Calculations on Mg2ScPd3 (P4/mmm) (uniaxially strained by +3% along [110]) with TM yield a density of electronic states g(E) within roughly 0.2 eV on either side of the Fermi level of 0.427 states/eV per atom. Calculations on MnS2 (manganese disulfide) (P-3m1) with PBEsol+SOC yield a density of electronic states g(E) within roughly 0.2 eV on either side of the Fermi level of 0.358 states/eV per atom, a largest on-site spin moment of 2.874 Bohr magnetons and a highest atom-resolved orbital moment m_L in absolute value of 0.001 Bohr magnetons. In experiments on MnS2 (Pa-3), the ordered moment is 5 μB (for Mn, 4.2 K). With DFT-LDA, we obtain for Zr2NbIr (Ama2) a density of electronic states g(E) within roughly 0.2 eV on either side of the Fermi level of 0.974 states/eV per atom. Calculations on Ti2HfC3 (Immm) with HISS yield a density of electronic states g(E) within roughly 0.2 eV on either side of the Fermi level of 0.085 states/eV per atom, a Voigt–Reuss–Hill shear modulus of 211.4 GPa, a VRH-averaged elastic modulus E of 504.1 GPa, a VRH Poisson's ratio of 0.193, a polycrystalline longitudinal sound velocity of 8.348 km/s and a speed of sound (shear waves, polycrystal) of 5.151 km/s.